{"formula": "Sn₂NiMgLa", "sg": "#129", "xc": "r2SCAN", "remark": "metallic, and in good metals electrons carry most of the heat", "ratio of bulk to shear moduli (K/G)": 1.79, "longitudinal wave velocity [km/s]": 4.40, "transverse elastic wave velocity v_t [km/s]": 2.49, "v_m [km/s]": 2.77, "T_Debye [K]": 289, "theoretical minimum κ_L [W m⁻¹ K⁻¹]": 0.64}